First-principles data

- LiAlSi7C8 (Cm, No. 8): r2SCAN+rVV10 volume of the conventional unit cell (Z = 2) 345.4 Å³
- ScZrCr4 (P-3m1, No. 164): r2SCAN unit cell volume 208.3 Å³, number of formula units Z 2
- BaSr3F8 (Pm-3m, No. 221): PBEsol unit cell volume 201.3 Å³, number of formula units Z 1
- ScCu2 (I4/mmm, No. 139): PBE volume of the conventional unit cell 91.74 Å³, number of atoms in the cell 6
- Hf2Ni (Pnma, No. 62): r2SCAN cell volume (12 atoms) 217.9 Å³
- MgCd3Ge2Te3Se3 (R3m, No. 160): r2SCAN+rVV10 unit cell volume (hexagonal axes) 1027 Å³, number of formula units Z 3, volume per atom 28.52 Å³
- Ta6FeGa2 (P-62m, No. 189): MS-B86bl conventional cell volume (9 atoms) 146.6 Å³
- HgMoF6 (R-3, No. 148): PET-OMat-S (machine-learned potential) (remark: doubtful: it relaxed to a cell whose proportions differ from the given one's by over 8%) volume of the conventional unit cell (hexagonal axes, Z = 3) 598.6 Å³
- HfZr2TiO8 (I-4, No. 82): PBEsol cell volume 260.1 Å³, number of formula units Z 2
- Ba2PuO3N (Immm, No. 71): r2SCAN volume of the conventional unit cell 253.1 Å³, number of formula units Z 2, volume per atom 18.08 Å³
- Ba3SrCa4Bi4S2 (Amm2, No. 38): r2SCAN unit cell volume (28 atoms) 1008 Å³, volume per atom 35.98 Å³
- Ni2Bi3 (P-3m1, No. 164): PET-OMat-S (machine-learned potential) volume of the unit cell (5 atoms) 115.5 Å³
- Ag2PdHg2Cl8 (C2/m): rVV10 unit cell volume 676.5 Å³, number of atoms in the cell 26
- CuB2O4 (I-42d): r2SCANh unit-cell volume 736.7 Å³, number of formula units Z 12
- Sc3PdGa2 (P4/mmm): r2SCAN volume of the conventional unit cell (Z = 1) 110.5 Å³
- BaAg2Ga3 (P6/mmm): PET-OMat-S (machine-learned potential) unit cell volume (Z = 1) 133.4 Å³
- Mg2TiSiO6 (R3, No. 146): LDA cell volume (hexagonal axes, 30 atoms) 279.4 Å³
- NiCu3 (Pnma, No. 62): r2SCAN conventional cell volume (16 atoms) 178.2 Å³
- Cs2SnSb2 (Ibam, No. 72): r2SCAN+rVV10 cell volume 929.2 Å³, number of atoms in the cell 20
- WCo2 (P-3m1): EAM (force field) cell volume V (3 atoms) 40.36 Å³
- Zr3NiCu2Al3 (P-62m): EAM (force field) volume of the conventional unit cell 148.1 Å³, number of atoms in the cell 9
- TaW3B4 (Pmm2, No. 25): r2SCAN volume of the conventional unit cell (Z = 1) 84.40 Å³
- C12H14N8S2 (C2/c, No. 15): r2SCAN+rVV10 volume of the unit cell 1426 Å³, number of formula units Z 4
- Cd2PbGeAs4 (I-4, No. 82): PET-OMat-S (machine-learned potential) conventional cell volume 460.1 Å³, number of formula units Z 2